DFT results

1. Be₂Si₂Bi₃Sb (C2): r2SCAN mean separation ⟨d⟩ between antimony and its 4 closest neighbors 2.526 Å, mean separation ⟨d⟩ between bismuth and its 4 closest neighbors 2.607 Å